AlInGa2O6 [P-3m1] by DFT (PBEsol) => unit cell volume 106.9 Å³, number of atoms in the cell 10
ScP$_{3}$ [Im$\bar{3}$] by r2SCAN meta-GGA => volume of the conventional unit cell (32 atoms) 691.5 Å³